Task: estimate the r2SCAN+rVV10 result for Tl₃PS₄ (thallium tetrathiophosphate) (#2).
Answer: density 6.23 g/cm³, energy relative to competing phases 13 meV per atom and atomization energy per atom 3.36 eV atom⁻¹
Experiment gives Tl3PS4 (K3PS4 type, Pnma) a density of 6.04 g/cm³ (X-ray density, X-ray diffraction).